Calculated properties

PBE+D3(BJ) gives WMoS2Se2 (#187) a cell volume V of 111.2 Å³ and a number of formula units Z of 1.
DFT-HSE06 predicts that Cs2YScSe4 (#164) has a cell volume V of 246.4 Å³, a number of atoms in the cell of 8 and a volume per atom of 30.80 Å³.
r2SCAN+U gives Na2CuP4O12 (#15) a cell volume V of 972.0 Å³ and a number of atoms in the cell of 76.
DFT-r2SCAN predicts that NbPSe (#129) has a cell volume V (Z = 2) of 112.8 Å³.
DFT-PBEsol predicts that HfWVIrO8 (#47) has a cell volume V (12 atoms) of 133.6 Å³ and a volume per atom of 11.14 Å³.
DFT-PBEsol predicts that CuAgHgI4 (#82) has a cell volume V of 472.5 Å³ and a number of formula units Z of 2.
DFT-r2SCAN predicts that K4Na2MnCl8 (I4/mmm) has a cell volume V (30 atoms) of 884.4 Å³ and a volume per atom of 29.48 Å³.
DFT-PBEsol predicts that CuAlGaS3Br (#8) has a cell volume V (Z = 2) of 294.7 Å³.
DFT-HSE06 predicts that Pb4SeTe3 (P4/mmm) has a cell volume V (8 atoms) of 267.1 Å³ and a volume per atom of 33.38 Å³.
r2SCAN+rVV10 gives ErHgIn2 (#123) a cell volume V (Z = 1) of 91.88 Å³.
DFT-r2SCAN predicts that Be49C17N10 (R3m) has a cell volume V (hexagonal axes) of 1546 Å³, a number of atoms in the cell of 228 and a volume per atom of 6.780 Å³.
r2SCAN+U predicts that CsMnF3 (P63/mmc) has a cell volume V (10 atoms) of 191.6 Å³.